DFT results

Compound	Symmetry	Theory	D(E_F) [per eV per atom]
La2MnPt3Ge4	P-4m2	DFT (r2SCAN)	0.41
NiPdAu2	P4/mmm	DFT (r2SCAN)	0.69
La2Pd5Zn4	Fmmm	DFT (r2SCAN)	0.41
CaMgAu2Ga	I-4m2	DFT (r2SCAN)	0.47
Y6C2TeSe3	C2/m	DFT (r2SCAN)	0.36
La6N3SeS2	C2/m	DFT (r2SCAN)	0.41
CaLa3GaSi3	Pmm2	DFT (r2SCAN)	0.47
K2TlUTe4	P2/m	r2SCAN+rVV10	0.49
Mn3Co2RuAs3	Amm2	DFT (r2SCAN)	0.48
Sc3Au2Zn	P4/mmm	DFT (r2SCAN)	0.62
KNaIrBr6	P312	r2SCAN+rVV10	0.51
Y3Mg3PdPtCu	P-6	DFT (r2SCAN)	0.77
ScHf2Ag	Pmma	DFT (r2SCAN)	0.70
La2InSe	Cmcm	r2SCAN+rVV10	0.61
NiPtGe2	Pmn2_1	DFT (r2SCAN)	0.30
BaCaPd2P2	P-3m1	DFT (r2SCAN)	0.58
Hf2BiP	P6_3/mmc	DFT (r2SCAN)	0.23
Mn4Pd5Ag	Pmmm	DFT (r2SCAN)	0.16
ScZr2Zn	Immm	DFT (r2SCAN)	0.88
CaFe2B6	Immm	DFT (r2SCAN)	0.17
K2NiF4-type Ba2RuO4	I4/mmm	DFT (r2SCAN)	0.29
La3RuPd2	P4/mmm	DFT (r2SCAN)	0.48
La2InF2	I4/mmm	DFT (r2SCAN)	0.39
La2NiRh2	Cmce	DFT (r2SCAN)	0.45
Ca2CuSi	Amm2	DFT (r2SCAN)	0.47
BaCuBiSb	P4/nmm	r2SCAN+rVV10	0.50
YBi2	Pnma	r2SCAN+rVV10	0.53
Zr10WSb5	I422	DFT (r2SCAN)	0.77
SrNi2P4	Fddd	DFT (r2SCAN)	0.34
Ca2ZnAl6	C2/m	DFT (r2SCAN)	0.33
Ti6BAs2	P-62m	DFT (r2SCAN)	0.35
Pd4Zn2InSn	P4/mmm	DFT (r2SCAN)	0.34